Simulation summary

compound	space group	functional	result
trigonal MnTe3Zn2	P3m1	r²SCAN+rVV10	electron mass (in the ab plane) 1.1 m_e; electron mass (along c) 2.6 m_e
orthorhombic F5Mn	Pnma	r²SCAN+U+rVV10	electron mass (along b) 3.0 m_e; electron mass (along a) 3.4 m_e
triclinic Na5P3O10·6H2O	P-1	r²SCAN+rVV10	electron mass (at 23° from [101]) 0.53 m_e; electron mass (at 12° from the normal to the ac plane) 0.54 m_e; electron mass (at 13° from [10−1]) 0.56 m_e
Cs3NiCl7	P4/mbm	r²SCAN+U+rVV10	electron mass (along c) 3.5 m_e
CaInBr3	Cmcm	r²SCAN+rVV10	electron mass (along a) 0.45 m_e; electron mass (along b) 0.51 m_e; electron mass (along c) 0.62 m_e
trigonal Br6KLiNp	P-31c	r²SCAN+rVV10	electron mass (in the ab plane) 36 m_e
rhombohedral BrH2U	R-3m	r²SCAN+rVV10	electron mass (in the ab plane) 1.1 m_e; electron mass (along c) 8.1 m_e
orthorhombic CrNO5Ta2	Cmmm	r²SCAN+U	electron mass (along a) 0.71 m_e; electron mass (along c) 0.87 m_e; electron mass (along b) 1.8 m_e
monoclinic Br6Np2Tl	C2/m	r²SCAN+rVV10	electron mass (at 12° from [10−1]) 3.5 m_e; electron mass (at 18° from [101]) 12 m_e; electron mass (along b) 48 m_e
triclinic C13H8Cl4N2	P-1	r²SCAN+rVV10	electron mass (at 12° from a) 2.5 m_e; electron mass (at 7° from b) 6.5 m_e; electron mass (at 9° from the normal to the ab plane) 13 m_e
CdI	P-3m1	r²SCAN+rVV10	electron mass (in the ab plane) 0.25 m_e; electron mass (along c) 0.20 m_e
monoclinic Ga4LiO8V	C2/m	r²SCAN+U	electron mass (along b) 0.46 m_e; electron mass (at 2° from the normal to the ab plane) 0.52 m_e; electron mass (at 2° from a) 0.66 m_e
trigonal DyFeO6Te	P-31c	r²SCAN+U	electron mass (in the ab plane) 14 m_e
C12H9Br2NO2S	P-1	r²SCAN+rVV10	electron mass (at 12° from the normal to the ac plane) 4.6 m_e; electron mass (at 5° from c) 16 m_e; electron mass (at 7° from the normal to the bc plane) 35 m_e
Cs2CuCl2F4	I4/mmm	r2SCAN	electron mass (along c) 0.42 m_e
orthorhombic NbO8TlV2	Pnma	r2SCAN	electron mass (along b) 2.4 m_e; electron mass (along c) 2.5 m_e; electron mass (along a) 8.0 m_e
orthorhombic Br3ClZn2	Pmm2	r²SCAN+rVV10	electron mass (along b) 0.30 m_e; electron mass (along a) 0.33 m_e; electron mass (along c) 0.35 m_e
trigonal Cs2F6W	P-3m1	r²SCAN+U	electron mass (in the ab plane) 40 m_e; electron mass (along c) 7.9 m_e
Ge2SiS6	Ibam	r2SCAN	electron mass (along c) 0.46 m_e; electron mass (along a) 0.69 m_e; electron mass (along b) 3.6 m_e
orthorhombic I5KTl4	Immm	r²SCAN+rVV10	electron mass (along b) 0.34 m_e; electron mass (along a) 0.38 m_e; electron mass (along c) 1.3 m_e
tetragonal Br2In2O5Sr3	I4/mmm	r²SCAN+rVV10	electron mass (in the ab plane) 0.28 m_e; electron mass (along c) 0.55 m_e
Li2Nb2SeS3	P3m1	r2SCAN	electron mass (in the ab plane) 0.72 m_e; electron mass (along c) 0.50 m_e
monoclinic Bi4GeS7	Cm	r²SCAN+rVV10	electron mass (along b) 0.16 m_e; electron mass (at 2° from a) 0.23 m_e; electron mass (at 2° from the normal to the ab plane) 1.8 m_e
monoclinic AcNp2Rb3S6	C2/m	r²SCAN+rVV10	electron mass (along b) 0.40 m_e; electron mass (at 5° from a) 0.44 m_e; electron mass (at 5° from the normal to the ab plane) 0.72 m_e
BaHf4(PO4)6	R-3	r2SCAN	electron mass (in the ab plane) 3.0 m_e; electron mass (along c) 5.8 m_e
PbV2Cl6	P-31m	r²SCAN+U+rVV10	electron mass (in the ab plane) 1.6 m_e; electron mass (along c) 0.86 m_e
monoclinic Ce2Li3NaSe6	C2/m	r2SCAN	electron mass (along b) 20 m_e
CrSnF4	C2/c	r²SCAN+U	electron mass (at 16° from a) 0.65 m_e; electron mass (at 16° from the normal to the ab plane) 0.74 m_e; electron mass (along b) 0.88 m_e
monoclinic NaPaSe4Tl2	P2/m	r²SCAN+rVV10	electron mass (at 2° from [101]) 2.4 m_e; electron mass (along b) 4.4 m_e; electron mass (at 9° from [10−1]) 20 m_e
CsPaSe2Cl	P21/m	r²SCAN+rVV10	electron mass (along b) 9.5 m_e
C3H8N4O2	P21/c	r²SCAN+rVV10	electron mass (along b) 5.8 m_e; electron mass (at 30° from [101]) 6.3 m_e; electron mass (at 16° from [10−1]) 19 m_e
CsAuI4O12	P-1	r2SCAN	electron mass (at 23° from [10−1]) 4.8 m_e; electron mass (at 13° from b) 7.3 m_e; electron mass (at 5° from [101]) 27 m_e